DFT results

1. Ge2 S1 Se3 Y6 (C2/m): r²SCAN Y 4d PDOS at E_F (states/eV/Y atom) 0.44, Ge 4s PDOS at E_F (states/eV/Ge atom) 0.002, Ge 4p PDOS at E_F (states/eV/Ge atom) 0.10, Se 4p PDOS at E_F (states/eV/Se atom) 0.058, S 3p PDOS at E_F (states/eV/S atom) 0.045
2. SrSc2S4 (Pnma), interstitial H: HSE06 (+1/-1) level relative to the valence band maximum 1.93 eV, (+1/-1) level's depth below the conduction band minimum 0.40 eV
3. Ca3SnH2 (Cmcm): r²SCAN + spin-orbit coupling (remark: The undoped crystal's own electrons and holes change the coefficient by 10 μV/K or more up to 10¹⁹ per cm³ at 600 K and up to 10²⁰ at 900 K, and the second set's often at heavier doping and lower temperature too. Those values, of which some even have their sign reversed, hang on the gap, and on giving electrons and holes the same relaxation time. r2SCAN usually makes a gap too narrow. HSE06 gives these bands a gap of 0.51 eV) undoped Seebeck coefficient at 300 K -173 μV K⁻¹, undoped Seebeck coefficient at 600 K -167 μV K⁻¹, undoped Seebeck coefficient at 900 K -164 μV K⁻¹
4. Au3 Ca1 Ga2 (Pnma), NSP calculation: r²SCAN crystal density 10.64 g/cm³, cohesive energy 3.53 eV atom⁻¹, D(E_F) 0.352 per eV per atom
5. Ba1 Br2 Eu1 I2 (P2/c): r²SCAN+rVV10 calculated energy gap 1.62 eV
6. TiIrO4 (Cmmm): r²SCAN crystal density 7.94 g/cm³, E_compound − E_competing phases 72 meV/atom, cohesive energy 5.93 eV atom⁻¹, D(E_F) 0.38 per eV per atom
7. As1 Ge2 Hg2 P3 (C2), Li_Hg center, at the chemical potential limit most favorable to the defect: r²SCAN with HSE06 band edges charge-state 0 formation energy (E_F at the VB maximum) 0.74 eV, charge-state -1 formation energy (E_F at the VB maximum) 0.74 eV
8. Ge1 Na2 Pb1 Se4 (Cm), (010)-plane biaxial strain: +1.5%: PBEsol volume 24.6 Å3/atom
9. CrW2Se2S4 (R3m): r²SCAN+rVV10 modulus of rigidity 35.2 GPa, E 86.3 GPa, negative ratio of transverse to axial strain 0.23, crystal density 6.96 g/cm³, bulk modulus under hydrostatic loading 37.5 GPa, universal anisotropy index A^U 5.6
10. Eu1 N1 Ni2 Si2 (I4/mmm): r²SCAN absolute value of eQV_zz/h at the nickel nucleus 10.9 MHz, highest-frequency Ni NQR line 5.45 MHz, silicon electric field gradient (V_zz) -0.65 ×10²¹ V/m², η_Q(Si) 0.02, nitrogen electric field gradient (V_zz) 0.37 ×10²¹ V/m², η_Q(N) 0.03
11. H5 In1 K2 (P4/mmm): PBEsol+D3(BJ) (remark: without LO-TO splitting) ω_max(Γ) 1497 cm^-1
12. RbNaTa2O6 (P4/mmm): r²SCAN distance to the convex hull 24 meV/atom, cohesive energy 6.33 eV atom⁻¹, crystal density 7.42 g/cm³, formation energy E_f calculated with spin–orbit coupling (SOC) -2.849 eV atom⁻¹
13. In1 Pt4 Rh4 (I4/mmm): r²SCAN formation enthalpy -0.13 eV atom⁻¹
14. mawsonite (Cu6Fe2SnS8), (100) surface, outermost layer CuSnS2, subsurface Cu2S2, from the bulk band edges: HSE06 surface electron affinity 4.62 eV
15. C7H9N (Fdd2): r²SCAN+rVV10 c-axis hole effective mass 1.3 m_e
16. BaMg3Pd (Pm-3m): r²SCAN ħω_p (intraband, unscreened) 3.67 eV, position of the lowest plasmon resonance 9.38 eV, solar absorptance at zero transmittance 50 %, luminous transmittance T_lum for a 10 nm thin film 32 %, avg. Im ε_inter for λ from 800 to 2500 nm 13